We ran r²SCAN on Er2Fe17C3 [R-3m] and found that its site moments without 4f moments (Er) is -0.11 μB and its site moments without 4f moments (C) is -0.13 μB. We ran r2SCAN+U on RbMgCrF6 [Imma] and found that its energy above hull is 0.0 meV/atom and its density is 3.44 g/cm³.